First-principles data

Task: estimate the r²SCAN result for Ca2Si9B36C (Cm) (T/K = 600).
Answer: cubic forces at classical thermal displacements percent of harmonic 20, four phonon percent of heat carrying phonons scattering 3 and tunnelling percent of conductivity 5

Q: What does r2SCAN+U give for manganese(IV) carbonate (P2_1/c) (T/K = 600)?
A: The cubic forces at classical thermal displacements percent of harmonic is 18, the four phonon percent of heat carrying phonons scattering is 35 and the tunnelling percent of conductivity is 14.

Task: estimate the r2SCAN+rVV10 result for silver tungsten sulfide (P-42m) (T/K = 300).
Answer: cubic forces at classical thermal displacements percent of harmonic 18, four phonon percent of heat carrying phonons scattering 25 and tunnelling percent of conductivity 5

Q: What does r²SCAN give for Ti3TaN4 (Pm-3m) (T/K = 600)?
A: The cubic forces at classical thermal displacements percent of harmonic is 19, the four phonon percent of heat carrying phonons scattering is 33 and the tunnelling percent of conductivity is 4.

Task: estimate the r²SCAN result for Hg2OCl (C2/c) (at 300 K).
Answer: cubic forces at classical thermal displacements percent of harmonic 22, four phonon percent of heat carrying phonons scattering 19 and tunnelling percent of conductivity 17

Q: What does r2SCAN+rVV10 give for SrCaMgAsP (Cmc2_1) (T/K = 300)?
A: The cubic forces at classical thermal displacements percent of harmonic is 17, the four phonon percent of heat carrying phonons scattering is 9 and the tunnelling percent of conductivity is 4.

Q: What does r²SCAN give for double perovskite barium magnesium tungstate (T/K = 600)?
A: The cubic forces at classical thermal displacements percent of harmonic is 21, the four phonon percent of heat carrying phonons scattering is 12 and the tunnelling percent of conductivity is 12.

Q: What does r2SCAN+rVV10 give for matlockite-type bismuth oxychloride (T/K = 600)?
A: The cubic forces at classical thermal displacements percent of harmonic is 20, the four phonon percent of heat carrying phonons scattering is 16 and the tunnelling percent of conductivity is 10.

Q: What does r2SCAN+rVV10 give for Cu3(TeO3)2Br2 (C2/m) (T/K = 300)?
A: The cubic forces at classical thermal displacements percent of harmonic is 17, the four phonon percent of heat carrying phonons scattering is 19 and the tunnelling percent of conductivity is 12.

Q: What does r2SCAN+rVV10 give for CrGeS3 (P2_1/m) (T/K = 300)?
A: The cubic forces at classical thermal displacements percent of harmonic is 17, the four phonon percent of heat carrying phonons scattering is 13 and the tunnelling percent of conductivity is 1.

Task: estimate the r2SCAN+rVV10 result for CrW2Te2Se4 (Pc) (T/K = 600).
Answer: cubic forces at classical thermal displacements percent of harmonic 20, four phonon percent of heat carrying phonons scattering 9 and tunnelling percent of conductivity 1

Task: estimate the r2SCAN+U result for CoInTeO6 (P312) (T/K = 600).
Answer: cubic forces at classical thermal displacements percent of harmonic 18, four phonon percent of heat carrying phonons scattering 7 and tunnelling percent of conductivity 3

Q: What does r²SCAN give for LaCrOS2 (Pnma) (T/K = 300)?
A: The cubic forces at classical thermal displacements percent of harmonic is 14, the four phonon percent of heat carrying phonons scattering is 4 and the tunnelling percent of conductivity is 2.

Q: What does r²SCAN give for ordered TiGe0.5Si1.5 (C222_1) (T/K = 600)?
A: The cubic forces at classical thermal displacements percent of harmonic is 21, the four phonon percent of heat carrying phonons scattering is 9 and the tunnelling percent of conductivity is 6.

Q: What does r2SCAN+rVV10 give for potassium trisulfide (Cmc2_1) (T/K = 300)?
A: The cubic forces at classical thermal displacements percent of harmonic is 25, the four phonon percent of heat carrying phonons scattering is 12 and the tunnelling percent of conductivity is 15.

Q: What does r2SCAN+rVV10 give for CdPtCl6 (P-31c) (at 300 K)?
A: The cubic forces at classical thermal displacements percent of harmonic is 17, the four phonon percent of heat carrying phonons scattering is 24 and the tunnelling percent of conductivity is 7.